## rock-salt muriate of potash
PET-MAD-S 1.6+D3(BJ) (machine-learned potential) results
unit cell volume: 242.2 Å³
number of atoms in the cell: 8

## MgCd2ZnTe4 in Cm
PET-OMat-S (machine-learned potential) results
unit-cell volume: 546.1 Å³
number of formula units Z: 2

## KZr2O2N in P-3m1
r²SCAN results
unit cell volume (6 atoms): 80.94 Å³

## C9H15N9OZn in Cc
r²SCAN+rVV10 results
cell volume (Z = 4): 1302 Å³